Q: What does r²SCAN give for monoclinic Sc₂InGa₂N₅(001) (C2/m) (9.9-Å-thick slab)?
A: The mean distance to the nearest neighbour is 2.025 Å, the distance between the film's outermost nuclei is 9.151 Å and the shortest distance between two atoms is 1.909 Å.

Task: estimate the r²SCAN result for triclinic CsInBr₃(001) (P1̄) (8.7-Å-thick slab).
Answer: mean distance to the nearest neighbour 2.794 Å, distance between the film's outermost nuclei 5.830 Å and shortest distance between two atoms 2.599 Å

Task: estimate the r²SCAN result for monoclinic TaNb₁₀(100) (C2/m) (16.2-Å-thick slab).
Answer: mean distance to the nearest neighbour 2.789 Å, distance between the film's outermost nuclei 14.88 Å and shortest distance between two atoms 2.650 Å

Task: estimate the r²SCAN+rVV10 result for a 2D slab of trigonal GaAl₃N₃Sb (P3m1) (thickness of 2 layers).
Answer: mean distance to the nearest neighbour 2.008 Å, height between the outermost atoms 24.11 Å and mean spacing of the layers 13.80 Å

Task: estimate the r²SCAN result for the (100) surface of La5Ga2 (Ibam) (7.9 Å film).
Answer: mean distance to the nearest neighbour 3.106 Å, distance between the film's outermost nuclei 7.194 Å and shortest distance between two atoms 2.971 Å

Task: estimate the r²SCAN result for the (110) surface of Au5Ag4Ge (P4/mmm) (8.2 Å film).
Answer: mean distance to the nearest neighbour 2.831 Å, distance between the film's outermost nuclei 6.721 Å and shortest distance between two atoms 2.712 Å

Q: What does r²SCAN+D3(BJ) give for a 2D slab of tetragonal bismuth chloride oxide (thickness of 2 layers)?
A: The mean distance to the nearest neighbour is 2.561 Å, the height between the outermost atoms is 12.75 Å and the mean spacing of the layers is 7.464 Å.

Q: What does PBEsol give for ZnV2O6 (C2) (+3.6% shear strain between [010] and [001])?
A: The mean distance to the nearest neighbour is 1.733 Å and the shortest distance from Zn to its first shell of neighbours is 1.907 Å.